| compound | symmetry | system | method | remark | result |
|---|---|---|---|---|---|
| pyrite-type SiN<sub>2</sub> | - | H interstitial defect, under the most favorable growth conditions for the defect | r2SCAN with HSE06 band edges | - | formation energy with the Fermi level at midgap 3.45 eV |
| Ta<sub>4</sub>InSnC<sub>2</sub> (tantalum indium tin carbide) | P-6m2 | - | WC | doubtful: it includes the strain energy of another functional's geometry | formation energy per atom -0.44 eV/atom |
| NiV2O6 | P-1 | (010) surface | r2SCAN+U | - | E<sub>surf</sub> 0.52 J/m² |
| PtBe<sub>12</sub> intermetallic | I4/mmm | - | r2SCAN | metallic, and in good metals electrons carry most of the heat | bulk-to-shear modulus ratio 1.59; longitudinal sound velocity 7.42 km s⁻¹; transverse sound velocity 4.34 km s⁻¹; Debye sound velocity v<sub>D</sub> 4.81 km s⁻¹; Debye temperature θ<sub>D</sub> 705 K; minimum lattice thermal conductivity κ<sub>min</sub> 2.2 W/m·K |
| Na<sub>2</sub>PbMgO<sub>4</sub> (sodium lead magnesium oxide) | P2/m | - | HSE06 | - | computed minimum vertical gap between the valence and conduction bands 2.82 eV; computed energy gap including spin-orbit interaction 2.73 eV; computed spin-orbit-corrected direct band-gap energy 2.83 eV |
| Zr<sub>8</sub>N<sub>7</sub> (zirconium nitride) | P4/mmm | - | linear response in r2SCAN | - | dimensionless e-ph coupling constant 0.65 |
| Cu<sub>5</sub>Co<sub>13</sub>O<sub>24</sub> (copper cobalt oxide) | C2 | - | r2SCAN+U | - | total magnetic moment per atom 0.00 Bohr magnetons per atom |
| CoRh<sub>3</sub> intermetallic | P6<sub>3</sub>/mmc | - | r2SCAN | - | intensity reflection coefficient at 450 nm 71 %; intensity reflection coefficient at 550 nm 72 %; intensity reflection coefficient at 633 nm 75 %; intensity reflection coefficient at 650 nm 75 % |
| TaSn intermetallic | P2<sub>1</sub>3 | - | r2SCAN | - | Ta 5d projected DOS at the Fermi level (states/eV per Ta atom) 0.55; Sn 5s projected DOS at the Fermi level (states/eV per Sn atom) 0.012; Sn 5p projected DOS at the Fermi level (states/eV per Sn atom) 0.099 |
| Sr5OS4 | I4 | - | r2SCAN+rVV10 | - | V<sub>zz</sub> at the O nucleus -0.30 ×10²¹ V/m²; EFG asymmetry (O) 0.00; absolute value of eQV_zz/h at the oxygen nucleus 0.186 MHz; max. NQR freq. (O) 0.056 MHz; V<sub>zz</sub> at the S nucleus -1.06 ×10²¹ V/m²; EFG asymmetry (S) 0.28 |
| Rb<sub>3</sub>BeCl<sub>5</sub> (rubidium beryllium chloride) | I4/mcm | - | r2SCAN+rVV10 | - | computed minimum vertical gap between the valence and conduction bands 5.98 eV |
| Cd<sub>7</sub>S<sub>4</sub>TeSe<sub>2</sub> | Cm | - | PBEsol | - | lowest optical phonon frequency at Γ (imaginary shown as negative) 25.83 cm-1 |
| SrInP (strontium indium phosphide) | P3m1 | - | PET-OMat-S (machine-learned potential) | - | shear modulus (VRH average) 27.32 GPa; Young's modulus (Voigt–Reuss–Hill average) 66.12 GPa; elastic modulus C<sub>11</sub> 74.95 GPa; elastic modulus C<sub>12</sub> 20.19 GPa; elastic modulus C<sub>13</sub> 21.47 GPa; elastic modulus C<sub>33</sub> 66.15 GPa |
| Pb<sub>4</sub>SSe<sub>3</sub> | Cmmm | - | r2SCAN | - | volume 28.7 Å³ per atom |
| Ge (100) covered by La<sub>5</sub>Si<sub>3</sub> | - | - | r2SCAN | - | interface energy -0.726 J/m² |
| Ca<sub>4</sub>Ga<sub>3</sub> intermetallic | R-3m | - | r2SCAN | - | worst-axis ρ<sub>0λ</sub> 36.6 ×10⁻¹⁶ Ω m² |
| MgZn<sub>2</sub>Se<sub>3</sub> (magnesium zinc selenide) | Cc | - | r2SCAN | signs depend on the cell's orientation | d<sub>33</sub> (SHG) -16.9 pm/V; d<sub>12</sub> (SHG) -11.3 pm/V; d<sub>11</sub> (SHG) 11.2 pm/V; d<sub>32</sub> (SHG) 8.10 pm/V; d<sub>31</sub> (SHG) 7.67 pm/V; d<sub>13</sub> (SHG) 0.01 pm/V |
| C<sub>24</sub>H<sub>24</sub>CuN<sub>6</sub>O<sub>8</sub>S<sub>2</sub> | P-1 | - | HSE06 | - | computed minimum vertical gap between the valence and conduction bands 2.56 eV |
| fluorite CaF<sub>2</sub> | - | pair made of a Ca monovacancy and a native F interstitial | HSE06 | - | M<sub>tot</sub> (q = 0) 1 μ_B; M<sub>tot</sub> (q = -1) 0 μ_B; M<sub>tot</sub> (q = -2) 1 μ_B |
| Zr<sub>3</sub>CoNi<sub>2</sub>Al<sub>3</sub> intermetallic | P-62m | - | r2SCAN | - | formation energy per atom -0.60 eV/atom |
| CaScPd<sub>2</sub>As<sub>2</sub> (calcium scandium palladium arsenide) | P6<sub>3</sub>/mmc | - | r2SCAN | - | unscreened Drude plasma energy 3.88 eV; minimum unscreened plasma energy over polarizations 3.40 eV; lowest plasmon frequency 11.78 eV; solar absorptance of an opaque sample 58 %; daylight transmittance of a 10 nm film 36 %; energy width ΔE of the hyperbolic window 0.00 eV |
| Y<sub>4</sub>ScN<sub>5</sub> (yttrium scandium nitride) | C2/m | (101)-oriented surface | r2SCAN+rVV10 | - | E<sub>surf</sub> 1.34 J/m² |
| Mg<sub>2</sub>ZnO<sub>3</sub> (magnesium zinc oxide) | P-3m1 | - | r2SCAN, averaged at 300 K, over all directions | - | mean hole effective mass m<sub>h</sub>* 2.70 m0 |
| Ti<sub>5</sub>FeIr<sub>6</sub> intermetallic | Immm | - | r2SCAN + spin-orbit coupling | - | m<sub>L</sub>(Fe) with spins along the a direction 0.070 μ_B |
| Fe<sub>2</sub>Pd<sub>5</sub>Au<sub>2</sub> intermetallic | C2/m | - | r2SCAN + spin-orbit coupling | - | total spin magnetisation (μ₀M_spin) 0.70 T |
| Y<sub>4</sub>Fe<sub>2</sub>InGe<sub>4</sub> (yttrium iron indium germanide) | C2/m | - | r2SCAN | - | modulus of rigidity (G) 56 GPa; Young's modulus 139 GPa |
| perovskite LaPdO₃ | - | - | r2SCAN | - | ε<sub>1</sub> at 633 nm 1.2; ε<sub>2</sub> at 633 nm 9.3 |
| GaO<sub>2</sub>H (100) [Pnma]/Gd<sub>2</sub>O<sub>3</sub> (110) [Ia-3] junction | - | - | r2SCAN+rVV10 | - | work of separation 1.05 J/m²; minimum interfacial distance 1.02 Å; interface dipole barrier 1.69 eV |
| C17H9F4N | P-1 | - | r2SCAN+rVV10 | - | volume 9.7 Å³ per atom |
| MoAsO4 | Pna21 | - | r2SCAN+U | - | modulus of rigidity (G) 61 GPa; Young's modulus 141 GPa |
| YbCrSb<sub>3</sub> (ytterbium chromium antimonide) | Pbcm | 121Sb Mössbauer resonance | r2SCAN | - | average Mössbauer isomer shift (IS) referenced to InSb -0.47 mm/s |
| LuY<sub>3</sub>O<sub>6</sub> (lutetium yttrium oxide) | C2 | at 300 kelvin | r2SCAN | - | frequency ω at which the normalized cumulative κ<sub>L</sub> reaches 50% 54 cm-1; frequency ω at which the normalized cumulative κ<sub>L</sub> reaches 90% 96 cm-1 |